Computed values

Pb7S3Se3Te (space group P1), Ga-on-Pb substitution (site 2 of 7), 1 in 14 / r²SCAN (remark: doubtful: the cells may differ in a second way, such as a distortion that only some of them made, so their differences needn't come from the stated change) / average nearest-neighbor distance at the 6-coordinate dopant site: 2.958 Å